Calculated properties

When Sc<sub>2</sub>VN<sub>3</sub> (#12) is calculated with r²SCAN, the unit cell volume is 251.0 Å³ and the number of formula units Z is 4.
When Ba2GaSbN (P21/m) is calculated with r²SCAN+rVV10, the unit cell volume (Z = 2) is 284.6 Å³ and the volume per atom is 28.46 Å³.